First-principles data

[PET-OMat-S+D3(BJ) (machine-learned potential)] hexagonal B2NP [P-6m2, hexagonal]: unit cell volume (Z = 1) = 51.76 Å³
[BEEF-vdW] tetragonal TaMo5Pt2 [P-4m2, tetragonal]: unit cell volume = 129.1 Å³, number of formula units Z = 1, volume per atom = 16.13 Å³
[PBEsol] trigonal Co2Ni2SiGe [P3m1, trigonal]: unit cell volume = 65.05 Å³, number of formula units Z = 1
[HSE06] tetragonal Mg4VO5 [I4/m, tetragonal] (remark: not the ground state): unit cell volume = 189.1 Å³, number of formula units Z = 2
[PET-MAD-S 1.6 (machine-learned potential)] Ag2CuIn [P3m1]: unit cell volume (Z = 2) = 139.5 Å³
[optB88-vdW] rhombohedral CaS2O6 [R3, rhombohedral]: unit cell volume (hexagonal axes, 27 atoms) = 424.1 Å³
[PET-MAD-S 1.6 (machine-learned potential)] rhombohedral InAl3BAs5 [R3m, rhombohedral]: unit cell volume (hexagonal axes) = 664.4 Å³, number of atoms in the cell = 30
[r2SCAN] tetragonal LaIrSn3 [P4/nmm, tetragonal]: unit cell volume = 255.9 Å³, number of formula units Z = 2, volume per atom = 25.59 Å³